Calculated properties

Calculations on FeCo5Ga2 [No. 139] (under uniaxial strain of +2% in the [100] direction) with LDA (VWN) yield an average DOS within approximately ±0.2 eV of the Fermi level of 1.043 states/eV per atom, a DOS spin polarization near EF of -59.34 % and a largest single-site spin moment (m_max) of 2.665 μB.
Calculations on Mg2TaNb2O8 [No. 2] with r2SCAN meta-GGA yield a bulk modulus B0 of 177 GPa.
With r²SCAN+rVV10, we obtain for the (100) surface of TaCu3Po4 [P-43m] a surface formation energy of 0.50 J m-2.
Calculations on LaScO3(100) with a Pd(001) overlayer with r²SCAN+rVV10 yield an interlayer distance at the interface of 1.76 Å.
With DFT (PBEsol), we obtain for Pt2Fe5Pd3 [P2/m] (on the lattice of Mn2Fe5Pd3) a magnetization M of 1.54 μ_B/atom.
With MACE-MPA-0 (machine-learned potential), we obtain for CaIn3 [No. 221] a longitudinal wave speed cL in a polycrystal of 2.997 km s⁻¹, a polycrystalline transverse sound velocity of 1.731 km s⁻¹ and an elastic-constant Debye temperature TD of 192.0 K.
With DFT (PBEsol), we obtain for PtNiGa [C2/m] an elastic-constant Debye temperature TD of 319.5 K.
Calculations on Ni3Cu [Pmmm] with r2SCAN meta-GGA yield a Bader volume averaged over Ni sites of 10.7 Å3 and a Bader volume averaged over Cu sites of 10.7 Å3.
With r2SCAN meta-GGA, we obtain for SnPbGe2Si8 [P1] a maximum first-shell bond length around germanium of 2.702 Å.
Calculations on ScGaMgO4 [No. 160] with MACE-MPA-0 (machine-learned potential) yield a bulk modulus B0 of 153 GPa.
Calculations on RbAlP2S7 [No. 5] with r²SCAN+rVV10 yield a bulk modulus B0 of 25 GPa.
Calculations on CoMgSb [No. 216] with PBEsol+DMFT yield a largest paramagnetic-state d-shell local moment at long times of 0.326 μB, a largest instantaneous d-shell magnetic moment of 1.350 μB and a quasiparticle mass enhancement factor m*/mb of 1.540.